Compound & Space group & Theory & η × f_3dB [GHz] & QE at 213 nm [%] \\
\hline
Mo3MgK4O12 & P-1, no. 2 & a photodiode's simulation (drift-diffusion, with HSE06's gap and AMSET on r2SCAN's bands) & 0.00 & 0.00 \\